Simulation summary

Crystal; Space group; Functional; Remark; Result
InN4Sc3; I4/mmm; r²SCAN; -; "cell volume 188.6 Å³; number of formula units Z 2"
PbTe; P63/mmc; PET-OMAD-S (machine-learned potential); -; cell volume (4 atoms) 135.9 Å³
NiZn3Zr4; P4/mmm; r²SCAN; -; cell volume (8 atoms) 142.6 Å³
MoO6Te; Pmm2; GGA-PBE; -; cell volume (8 atoms) 112.6 Å³
AsO6PbSb; P312; r²SCAN; -; "cell volume 122.4 Å³; number of atoms in the cell 9"
BaPbSn; P3m1; r²SCAN; -; "cell volume 111.2 Å³; number of atoms in the cell 3"
LiNi2Au9; P-3m1; GGA-PBEsol; -; "cell volume 186.5 Å³; number of atoms in the cell 12"
Ce3YAg8In4; Pm-3m; PET-OMat-S (machine-learned potential); -; "cell volume (Z = 1) 358.0 Å³; volume per atom 22.37 Å³"
BiIrTi; F-43m; r2SCAN+rVV10; -; cell volume (Z = 4) 243.7 Å³
F6HgNaTl; I4mm; r²SCAN; -; cell volume (Z = 2) 244.6 Å³
NbNi2Si4Zr; Pmmm; GGA-PBEsol; -; cell volume (8 atoms) 111.2 Å³
TiZn3Zr2; P4/mmm; SevenNet-l3i5 (machine-learned potential); doubtful: it relaxed to a cell whose proportions differ from the given one's by over 8%; "cell volume (6 atoms) 106.1 Å³; volume per atom 17.68 Å³"
La3S3Se2TeTl3; Cm; GGA-PBEsol; -; "cell volume 727.6 Å³; number of formula units Z 2"
InN; -; r2SCAN+D3(BJ); -; "cell volume 62.02 Å³; number of formula units Z 2; volume per atom 15.51 Å³"
COTe; R3m; PBEsol+D3; -; "cell volume (hexagonal axes) 223.3 Å³; number of atoms in the cell 9"
F7HfMnNa; Cmcm; PBE+U; -; cell volume (Z = 4) 592.0 Å³
HfSi5Ta2Ti2; R3m; GGA-PBE; -; "cell volume (hexagonal axes) 517.7 Å³; number of formula units Z 3"
Si3MoRu2; P4/mmm; r2SCAN+SOC; -; cell volume (Z = 1) 77.03 Å³
Al2Au2Eu; P4/nmm; r²SCAN; -; "cell volume 205.6 Å³; number of formula units Z 2"
C2Hf2SiZr2; Cmcm; GGA-PBEsol; -; cell volume (28 atoms) 431.8 Å³
Pd5Pt; P-62m; MACE-MPA-0 (machine-learned potential); -; cell volume (6 atoms) 93.44 Å³
BaCu2Ge3O9·H2O; Cmcm; r2SCAN+U; -; "cell volume (Z = 4) 837.4 Å³; volume per atom 11.63 Å³"
Ni2Sc2Zn3; C2/m; r²SCAN; -; "cell volume 211.7 Å³; number of atoms in the cell 14"
RbLaGeO4; Pnma; r2SCAN+rVV10; -; cell volume (28 atoms) 490.0 Å³
AuK3S3; P42/mnm; r2SCAN+rVV10; -; "cell volume 815.9 Å³; number of atoms in the cell 28"
La2CCl; R-3m; r²SCAN; -; "cell volume (hexagonal axes, Z = 3) 284.2 Å³; volume per atom 23.68 Å³"
CoNbRu; P63/mmc; BEEF-vdW; -; "cell volume 83.83 Å³; number of atoms in the cell 6"
Pt2S10Sn3; C2/m; rVV10; -; cell volume (30 atoms) 669.3 Å³
FeP2Ru; C2; r²SCAN; -; "cell volume (8 atoms) 100.9 Å³; volume per atom 12.62 Å³"
F4H2Sr; Fddd; PET-MAD-S 1.6 (machine-learned potential); -; cell volume (56 atoms) 692.0 Å³
IrRh3; I4/mmm; r2SCAN+SOC; -; "cell volume (Z = 2) 110.7 Å³; volume per atom 13.84 Å³"
Ga3La2; Cmcm; r²SCAN; -; "cell volume 513.0 Å³; number of formula units Z 4; volume per atom 25.65 Å³"